DFT results

r²SCAN predicts that Sc2Al3Ge in R-3m has a permittivity at 633 nm (ε1) of 2.9 and a permittivity at 633 nm (ε2) of 35.